Simulation summary

HSE gives a Si–Ga defect pair (Si$_{C}$–Ga$_{Si}$) in 4H-CSi (remark: Ga_Si–Si_C can rearrange into a lower defect; shallow levels aren't counted) a lowest stable net charge of -1 e.